We ran G0W0 from r²SCAN (with r²SCAN's spin-orbit coupling added) on gallium(II) sulfide (R3m) and found that its theoretical lowest direct energy gap at the G0W0 level including spin–orbit interaction is 3.05 eV and its theoretical Eg,dir − Eg (G0W0+SOC) is 0.50 eV.